We ran r²SCAN on NbNiCuZn (No. 216) and found that its mean Bader basin volume (Nb) is 13.7 Å³, its mean Bader basin volume (Ni) is 13.7 Å³, its mean Bader basin volume (Cu) is 12.9 Å³ and its mean Bader basin volume (Zn) is 12.5 Å³.